Simulation summary

r2SCAN predicts that CuInHfSe3 (space group Cmcm, No. 63) has an average Cu Bader charge of 0.32 e, an average In Bader charge of 0.71 e, an average Hf Bader charge of 2.06 e and an average Se Bader charge of -1.03 e.

r2SCAN predicts that NiCr11S16 (space group C2/m, No. 12) has an average Ni Bader charge of 0.84 e, an average Cr Bader charge of 1.35 e and an average S Bader charge of -0.98 e.

r2SCAN gives TaNb4Mn5 (space group P4/mmm) an average Ta Bader charge of 0.72 e, an average Nb Bader charge of 0.74 e and an average Mn Bader charge of -0.74 e.

r²SCAN+U gives NaBa3MoO6 (space group C2/c, No. 15) an average Na Bader charge of 0.86 e, an average Ba Bader charge of 1.54 e, an average Mo Bader charge of 2.57 e and an average O Bader charge of -1.34 e.

r²SCAN+U gives SrMn4O8 (space group C2/m, No. 12) an average Sr Bader charge of 1.70 e, an average Mn Bader charge of 1.90 e and an average O Bader charge of -1.16 e.

r2SCAN gives Rb5ErHfMo6O24 (space group R-3c) an average Rb Bader charge of 0.90 e, an average Er Bader charge of 2.30 e, an average Hf Bader charge of 2.78 e, an average Mo Bader charge of 2.71 e and an average O Bader charge of -1.08 e.

r2SCAN predicts that CaMg8Zn4 (space group I4/mmm, No. 139) has an average Ca Bader charge of 1.28 e, an average Mg Bader charge of 1.15 e and an average Zn Bader charge of -2.48 e.

r2SCAN gives Y3Cu7Al2 (space group R-3m, No. 166) an average Y Bader charge of 1.57 e, an average Cu Bader charge of -0.97 e and an average Al Bader charge of 1.05 e.

r2SCAN gives SrF4 (space group C2/m) an average Sr Bader charge of 1.75 e and an average F Bader charge of -0.44 e.

r2SCAN predicts that Bi12TiO20 (space group I23, No. 197) has an average Bi Bader charge of 1.89 e, an average Ti Bader charge of 2.18 e and an average O Bader charge of -1.24 e.

r2SCAN gives Ba3Ir4In4 (space group I-43m, No. 217) an average Ba Bader charge of 1.20 e, an average Ir Bader charge of -1.01 e and an average In Bader charge of 0.11 e.

r2SCAN predicts that ScMgPd2 (space group Fm-3m, No. 225) has an average Sc Bader charge of 1.63 e, an average Mg Bader charge of 1.56 e and an average Pd Bader charge of -1.60 e.

r2SCAN gives MgCoCu (space group Imma) an average Mg Bader charge of 1.57 e, an average Co Bader charge of -0.77 e and an average Cu Bader charge of -0.81 e.

r2SCAN predicts that Rb2Ta(IO3)6 (space group R-3) has an average Rb Bader charge of 0.90 e, an average Ta Bader charge of 2.98 e, an average I Bader charge of 2.62 e and an average O Bader charge of -1.14 e.

r2SCAN gives La5Al4 (space group C2/m, No. 12) an average La Bader charge of 0.90 e and an average Al Bader charge of -1.13 e.

r2SCAN gives La2Cu4AlSn3 (space group P-4m2, No. 115) an average La Bader charge of 1.50 e, an average Cu Bader charge of -0.64 e, an average Al Bader charge of 0.78 e and an average Sn Bader charge of -0.40 e.

r2SCAN gives Y4Ni2InSi4 (space group C2/m, No. 12) an average Y Bader charge of 1.60 e, an average Ni Bader charge of -0.78 e, an average In Bader charge of -0.65 e and an average Si Bader charge of -1.04 e.

r2SCAN gives LaTiPd6 (space group P4/mmm) an average La Bader charge of 1.44 e, an average Ti Bader charge of 1.58 e and an average Pd Bader charge of -0.50 e.

r2SCAN gives Ba3Cu4Ga2 (space group C2/m, No. 12) an average Ba Bader charge of 1.13 e, an average Cu Bader charge of -0.61 e and an average Ga Bader charge of -0.48 e.

r2SCAN gives Ba2V2Te2O11 (space group P21/m) an average Ba Bader charge of 1.70 e, an average V Bader charge of 2.22 e, an average Te Bader charge of 2.40 e and an average O Bader charge of -1.15 e.

r²SCAN+rVV10 predicts that Sr4La2Sb3O2 (space group I4/mmm, No. 139) has an average Sr Bader charge of 1.40 e, an average La Bader charge of 1.64 e, an average Sb Bader charge of -1.98 e and an average O Bader charge of -1.47 e.

r²SCAN+rVV10 predicts that SrLaTe2 (space group P-3m1, No. 164) has an average Sr Bader charge of 1.46 e, an average La Bader charge of 1.51 e and an average Te Bader charge of -1.49 e.

r²SCAN+rVV10 predicts that Li2HgGeSe4 (space group I-42m) has an average Li Bader charge of 0.87 e, an average Hg Bader charge of 0.44 e, an average Ge Bader charge of 1.09 e and an average Se Bader charge of -0.82 e.

r2SCAN gives Y3PdGa3Ge2 (space group P-62m, No. 189) an average Y Bader charge of 1.61 e, an average Pd Bader charge of -1.20 e, an average Ga Bader charge of -0.20 e and an average Ge Bader charge of -1.51 e.